DFT results

We ran r2SCAN on Mg4RhAg3 [P4/mmm, No. 123] and found that its hyperbolic window width is 0.00 eV and its interband ε2 averaged over 800–2500 nm is 42.

We ran r2SCAN on Y3Os8B6 [Fmmm, No. 69] and found that its hyperbolic window width is 0.00 eV and its interband ε2 averaged over 800–2500 nm is 46.

We ran r2SCAN on Zn [C2/m, No. 12] and found that its hyperbolic window width is 0.00 eV and its interband ε2 averaged over 800–2500 nm is 22.

When Ti3MoIr2 [P4/mmm, No. 123] is calculated with r2SCAN, the hyperbolic window width is 0.00 eV and the interband ε2 averaged over 800–2500 nm is 47.

We ran r2SCAN on YNi2Al [Pmmn, No. 59] and found that its hyperbolic window width is 0.00 eV and its interband ε2 averaged over 800–2500 nm is 37.

We ran r2SCAN+rVV10 on HgSn3SbAs [P21/m] and found that its hyperbolic window width is 0.00 eV and its interband ε2 averaged over 800–2500 nm is 81.

When Ti [Fmmm, No. 69] is calculated with r2SCAN, the hyperbolic window width is 0.00 eV and the interband ε2 averaged over 800–2500 nm is 31.

When MgAgGa2 [I4/mmm, No. 139] is calculated with r2SCAN, the hyperbolic window width is 0.00 eV and the interband ε2 averaged over 800–2500 nm is 70.

When Ni2Sn5 [C2/c, No. 15] is calculated with r2SCAN, the hyperbolic window width is 0.00 eV and the interband ε2 averaged over 800–2500 nm is 63.

We ran r2SCAN on YAgIn6 [Cmmm, No. 65] and found that its hyperbolic window width is 0.00 eV and its interband ε2 averaged over 800–2500 nm is 73.